Computed values

PBEsol run on MnP-type iron arsenide (space group Pnma, #62) (remark: not the ground state) finished: volume of the conventional unit cell (8 atoms) = 102.8 Å³
r²SCAN+rVV10 run on La3MnSb5 (space group P63/mcm, #193) finished: volume of the conventional unit cell (18 atoms) = 498.6 Å³, volume per atom = 27.70 Å³
r2SCAN run on Zr2WAu (space group P4/mmm, #123) finished: volume of the conventional unit cell = 77.23 Å³, number of formula units Z = 1, volume per atom = 19.31 Å³
HSE06 run on Ga2SbB2P5 (space group Cm, #8) finished: volume of the conventional unit cell = 400.8 Å³, number of formula units Z = 2
rev-vdW-DF2 run on TlGaCl2Br2 (space group C2/m, #12) finished: volume of the conventional unit cell = 325.0 Å³, number of formula units Z = 2
PET-MAD-S 1.6 (machine-learned potential) run on GaSiP (space group R3m) finished: volume of the conventional unit cell (hexagonal axes, 18 atoms) = 364.0 Å³, volume per atom = 20.22 Å³
OFR2 run on CuPt-ordered Ga2AsP (space group R3m, #160) finished: volume of the conventional unit cell (hexagonal axes) = 254.3 Å³, number of formula units Z = 3
PBE run on U4Zn7Ga6 (space group Im-3m, #229) finished: volume of the conventional unit cell = 643.6 Å³, number of atoms in the cell = 34
r²SCAN+D3(BJ) run on NH4At (space group Imm2, #44) finished: volume of the conventional unit cell = 199.6 Å³, number of formula units Z = 2
PBEsol run on GdSiO (space group C2/m) finished: volume of the conventional unit cell = 208.2 Å³, number of atoms in the cell = 12
HSE06 run on Nb6VAl (space group Cmmm, #65) finished: volume of the conventional unit cell (Z = 2) = 272.0 Å³, volume per atom = 17.00 Å³
r2SCAN run on SrZr4Al2C3 (space group P-3m1, #164) finished: volume of the conventional unit cell (10 atoms) = 177.6 Å³, volume per atom = 17.76 Å³
PBEsol run on Ta2WMo2 (space group Fmmm, #69) finished: volume of the conventional unit cell (20 atoms) = 325.3 Å³, volume per atom = 16.26 Å³
HSE06 run on Al6P2As3Sb (space group P-4m2, #115) finished: volume of the conventional unit cell (Z = 1) = 276.6 Å³
LDA run on SiC (space group P63/mmc) finished: volume of the conventional unit cell (4 atoms) = 33.13 Å³
r2SCAN run on CsCl-type YCd finished: volume of the conventional unit cell (2 atoms) = 52.20 Å³